DFT results

* InPPt5 (space group P4/mmm, No. 123): LDA unit cell volume (Z = 1) 107.3 Å³
* Pb2Pt3SiTi3 (space group P3m1, No. 156): r²SCAN conventional cell volume 175.0 Å³, number of formula units Z 1
* Au2Hf3Os2 (space group P4/mmm, No. 123): r²SCAN cell volume V 245.6 Å³, number of atoms in the cell 14
* Br4HgLi2 (space group P-42m, No. 111): PBEsol+U+D3(BJ)-ATM volume of the conventional unit cell (Z = 1) 185.3 Å³
* BaO8Se2Sr (space group R-3, No. 148): PBEsol conventional cell volume (hexagonal axes) 560.2 Å³, number of formula units Z 3, volume per atom 15.56 Å³
* MgCdSSe (space group P3m1): HSE06 conventional cell volume 207.2 Å³, number of atoms in the cell 8, volume per atom 25.90 Å³
* BaCa2S4Sr (space group Cmmm, No. 65): r²SCAN unit cell volume (16 atoms) 432.2 Å³, volume per atom 27.01 Å³
* PScTi (space group P4/nmm, No. 129): r²SCAN unit cell volume (6 atoms) 99.73 Å³
* Br3Cs2I3Sn (space group Fmm2, No. 42): LDA unit cell volume 1308 Å³, number of formula units Z 4
* Ag2IrI6 (space group R-3): r2SCAN+rVV10 unit-cell volume (hexagonal axes) 859.4 Å³, number of formula units Z 3
* AlC2InTi4 (space group P-6m2, No. 187): PET-MAD-S 1.6 (machine-learned potential) unit-cell volume (8 atoms) 115.5 Å³
* CrF6In2Rb (space group Pnnm, No. 58): r2SCAN+U cell volume (Z = 2) 375.0 Å³, volume per atom 18.75 Å³
* In6N4PAs (space group P3m1): PET-OMAD-S (machine-learned potential) unit-cell volume (12 atoms) 225.6 Å³, volume per atom 18.80 Å³
* BaC2Hf (space group R3m, No. 160): PBEsol volume of the conventional unit cell (hexagonal axes) 253.7 Å³, number of atoms in the cell 12
* BrCl6Pb2Tl (space group P2_1/m, No. 11): r2SCAN+rVV10 cell volume (20 atoms) 564.4 Å³
* LaRuCu (space group Imma): r²SCAN volume of the unit cell 217.7 Å³, number of formula units Z 4
* BaNiPdSi (space group R3m, No. 160): HSE06 volume of the conventional unit cell (hexagonal axes, Z = 3) 254.3 Å³
* gallium nitride (space group R-3m, No. 166): WC cell volume V (hexagonal axes) 144.9 Å³, number of atoms in the cell 12
* silica (space group Imma, No. 74): PET-MAD-S 1.6 (machine-learned potential) volume of the unit cell (24 atoms) 269.7 Å³
* N2Sn3Sr9 (space group P-3m1, No. 164): r²SCAN unit cell volume (14 atoms) 437.9 Å³
* F3Ge3O4P (space group P1, No. 1): PBEsol unit-cell volume 178.2 Å³, number of formula units Z 1
* GeIn2Te4 (space group I-4m2, No. 119): PET-OMat-S (machine-learned potential) cell volume (Z = 2) 442.4 Å³
* BaFeO6S (space group P312, No. 149): PBEsol conventional cell volume 111.7 Å³, number of atoms in the cell 9
* cadmium chloride (space group R-3m, No. 166): PET-OMat-S+D3(BJ) (machine-learned potential) unit-cell volume (hexagonal axes, Z = 3) 226.9 Å³
* potassium tetrachlorocobaltate (space group P2_1/m, No. 11): r2SCAN+U cell volume V 404.6 Å³, number of atoms in the cell 14
* Ba2S8Zr3 (space group C2/m, No. 12): r²SCAN unit-cell volume 721.8 Å³, number of atoms in the cell 26
* AlKO16Ti7 (space group Pm, No. 6): B3LYP cell volume (25 atoms) 390.5 Å³
* F5LaSr (space group C2/c, No. 15): PBEsol volume of the conventional unit cell 416.3 Å³, number of formula units Z 4, volume per atom 14.87 Å³
* chalcopyrite CdGeP2 (space group I-42d): RPBE conventional cell volume 380.8 Å³, number of atoms in the cell 16, volume per atom 23.80 Å³
* AgIr2Y2 (space group Immm, No. 71): PET-OMat-S (machine-learned potential) unit cell volume (10 atoms) 210.2 Å³
* AlAs2Ga (space group Pmc2_1, No. 26): GFN1-xTB (tight binding) conventional cell volume (8 atoms) 182.3 Å³
* Mn4Ni7Ge6 (space group Im-3m): r²SCAN volume of the conventional unit cell (Z = 2) 448.5 Å³